First-principles data

monoclinic Fe2CoNi8 (C2/m)
functional: r²SCAN+SOC
spin magnetization μ₀M: 1.30 T

hexagonal CaMg2In3 (P6_3/mmc)
functional: r2SCAN
shear modulus: 10.8 GPa
E: 29.7 GPa
Poisson's ratio: 0.38
density: 4.76 g/cm3
incompressibility K: 39.9 GPa
A^U: 1.8